{"compound": "CsNO3", "space_group": "Pmmn", "method": "rev-vdW-DF2", "cell volume V (Z = 2) [Å³]": 173.1}
{"compound": "Ba8Ca8La8Bi7SbO48", "space_group": "C2/m", "method": "r2SCANh", "cell volume V [Å³]": 2434, "number of atoms in the cell": 160, "volume per atom [Å³]": 15.21}
{"compound": "MgCd4S3Se2", "space_group": "C2/m", "method": "r²SCAN", "cell volume V [Å³]": 418.2, "number of formula units Z": 2}
{"compound": "V2GeC", "space_group": "P6_3/mmc", "method": "HSE06+D3", "cell volume V (8 atoms) [Å³]": 88.08}
{"compound": "wurtzite InN", "method": "SevenNet-l3i5+D3(BJ) (machine-learned potential)", "cell volume V (4 atoms) [Å³]": 63.15}
{"compound": "LaCoGa", "space_group": "P4/nmm", "method": "r²SCAN", "cell volume V (Z = 2) [Å³]": 130.0, "volume per atom [Å³]": 21.66}
{"compound": "Ba2Sr2Hg3O7", "space_group": "R-3m", "method": "r²SCAN", "cell volume V (hexagonal axes) [Å³]": 896.7, "number of atoms in the cell": 42, "volume per atom [Å³]": 21.35}
{"compound": "CdHg4SSeTe3", "space_group": "Cm", "method": "optPBE-vdW", "cell volume V [Å³]": 673.8, "number of formula units Z": 2}
{"compound": "Hf5CN4", "space_group": "I4/m", "method": "GGA-PBE", "cell volume V (20 atoms) [Å³]": 237.9}
{"compound": "Fe2CoPt", "space_group": "Pmmm", "method": "EAM (force field)", "cell volume V [Å³]": 47.75, "number of atoms in the cell": 4}
{"compound": "FeSn5", "space_group": "I4/mcm", "method": "GGA-PBEsol", "cell volume V (Z = 4) [Å³]": 554.9}
{"compound": "Ta2CrMn3", "space_group": "R-3m", "method": "vdW-DF-cx", "cell volume V (hexagonal axes, 18 atoms) [Å³]": 233.6}
{"compound": "ScZrZn2", "space_group": "P4/mmm", "method": "PET-OMAD-S (machine-learned potential)", "cell volume V (4 atoms) [Å³]": 71.27}
{"compound": "wurtzite ZnTe", "space_group": "P63mc", "method": "GGA-PBEsol", "cell volume V [Å³]": 111.8, "number of atoms in the cell": 4}
{"compound": "LiAuTe", "space_group": "P63mc", "method": "PET-MAD-S 1.6 (machine-learned potential)", "cell volume V [Å³]": 133.0, "number of formula units Z": 2}
{"compound": "ordered Mg1.5Zn0.5IrSi", "space_group": "P3m1", "method": "MS-PBEl", "cell volume V (8 atoms) [Å³]": 129.2}
{"compound": "rock-salt BeO", "method": "GGA-PBEsol", "cell volume V (8 atoms) [Å³]": 47.48}
{"compound": "antiperovskite Sc3AlC", "space_group": "Pm-3m", "method": "r²SCAN", "cell volume V [Å³]": 91.71, "number of formula units Z": 1, "volume per atom [Å³]": 18.34}
{"compound": "TaMo2Te6", "space_group": "C2/m", "method": "rVV10", "cell volume V (Z = 2) [Å³]": 490.9, "volume per atom [Å³]": 27.27}
{"compound": "NaAsF6", "space_group": "Fm-3m", "method": "AM05", "cell volume V (32 atoms) [Å³]": 538.6}
{"compound": "TaW", "space_group": "Cmmm", "method": "PET-OMAD-S (machine-learned potential)", "cell volume V [Å³]": 66.13, "number of atoms in the cell": 4}
{"compound": "InB3As4", "space_group": "P-43m", "method": "PET-MAD-S 1.6 (machine-learned potential)", "cell volume V (8 atoms) [Å³]": 136.8}
{"compound": "TaV3Ge2C2", "space_group": "P3m1", "method": "HSE", "cell volume V [Å³]": 97.36, "number of atoms in the cell": 8}
{"compound": "Sr2PtCu3", "space_group": "R-3m", "method": "GGA-PBEsol", "cell volume V (hexagonal axes, Z = 3) [Å³]": 332.2}